Computed values

PET-OMat-S (machine-learned potential) run on WMo6C7 (space group Cm) finished: unit-cell volume = 292.0 Å³, number of formula units Z = 2
r²SCAN run on TiAs (space group Fm-3m) finished: volume of the unit cell (8 atoms) = 138.6 Å³